First-principles data

Compound & Symmetry & Functional & Energy of mixing from Cu2Co2PtNi and Cu2Co2PtMn in the P4/mmm structure [meV/atom] & Poisson's ratio (Hill average) & Longitudinal speed of sound in a polycrystal [km/s] & Transverse speed of sound in a polycrystal [km/s] & Elastic Debye temperature [K] \\
\hline
tetragonal Cu4Co4Pt2MnNi & I4/mmm, No. 139 & PBEsol & -36.31 & 0.301 & 5.283 & 2.818 & 411.1 \\